Computed values

Crystal  Symmetry  System  Theory  Remark  Result
gallium monophosphide (GaP)  -  oxygen atom occupying a phosphorus lattice site neighboring a phosphorus vacancy defect  DFT-r2SCAN  the host may rearrange around O_P–v_P(0); O_P–v_P can rearrange into a lower defect; v_P can rearrange into a lower defect  binding energy (positive if they attract) (O_P(+1) + v_P(-1) → O_P–v_P(0)) 1.17 eV
GaCoLuO<sub>4</sub>  Cm  at 3 GPa  DFT-HSE06  -  mean electron mass 0.39 m_e
C<sub>18</sub>H<sub>13</sub>F<sub>3</sub>INO<sub>2</sub>  P-1  -  r²SCAN+rVV10  -  energy above hull 296 meV/atom; cohesive energy 5.08 eV/atom; density 1.94 g/cm³; formation energy with spin-orbit coupling -0.249 eV/atom
Cs<sub>3</sub>GeF<sub>7</sub>  P4/mbm  gallium atom occupying a germanium lattice site, 1 in 4  DFT-PBEsol  -  net spin moment of the cell 1 μB; largest spin moment on one atom 0.199 μB